DFT results

* tetragonal C12H16AgBF4N4O2 in P-4, tetragonal: r2SCAN+rVV10 mean Bader basin volume (F) 15.5 Å³
* monoclinic HfTaTeSSe2 in Pm, monoclinic: rVV10 calculated band gap 0.00 eV